Simulation summary

According to r2SCAN, CaGaGe3 (P21/m) has a states at the Fermi level per eV per atom of its element (Ca 3d) of 0.19, a states at the Fermi level per eV per atom of its element (Ga 4s) of 0.032, a states at the Fermi level per eV per atom of its element (Ga 4p) of 0.069, a states at the Fermi level per eV per atom of its element (Ge 4s) of 0.025 and a states at the Fermi level per eV per atom of its element (Ge 4p) of 0.20.
At the r2SCAN level, CoIrGe<sub>4</sub> (P4/mmm) shows an interband ε2 (0.5 eV) of 68, an interband ε2 (0.75 eV) of 60, an interband ε2 (1 eV) of 40, an interband ε2 (1.25 eV) of 25, an interband ε2 (1.5 eV) of 20 and an interband ε2 (2 eV) of 16.
At the r2SCAN+U level, Ca<sub>3</sub>Cu<sub>3</sub>(AsO<sub>4</sub>)<sub>4</sub> (P2<sub>1</sub>/c) shows a mean Bader charge (Ca) of 1.67 e, a mean Bader charge (Cu) of 1.27 e, a mean Bader charge (As) of 2.82 e and a mean Bader charge (O) of -1.26 e.
At the HLE17 level, IBr<sub>3</sub> (P-1) (pressurized to 4 GPa) shows a calculated band gap of 1.14 eV.
According to r2SCAN, Ta<sub>2</sub>Zn<sub>3</sub>Al<sub>3</sub> (Pmmm) has an elastic constant (C11) of 256 GPa, an elastic constant (C12) of 93.4 GPa, an elastic constant (C13) of 81.3 GPa, an elastic constant (C22) of 247 GPa, an elastic constant (C23) of 85.1 GPa and an elastic constant (C33) of 262 GPa.
According to r2SCAN+U, Co<sub>4</sub>(SeO<sub>3</sub>)<sub>3</sub>Cl<sub>2</sub> (Pnma) has a volume of 15.6 Å³/atom.
According to r2SCAN, SrSnB<sub>12</sub> (Fm-3m) has an energy above hull of 102 meV/atom, a cohesive energy of 5.83 eV/atom, a density of 3.79 g/cm³ and a formation energy with spin-orbit coupling of -0.159 eV/atom.
At the r2SCAN with HSE06 band edges level, C on O's site in cubic Y2O3 (Ia-3) (remark: further charges may be stable) shows a zero phonon line (hole capture at charge 0) of 2.86 eV, a relaxation energy (hole capture at charge 0) of 1.56 eV, a mean phonon energy (hole capture at charge 0) of 31 meV, a lower bound on the Huang Rhys factor (hole capture at charge 0) of 50.9, a classical barrier to nonradiative capture (hole capture at charge 0) of 0.27 eV and an emission peak if radiative (hole capture at charge 0) of 1.30 eV.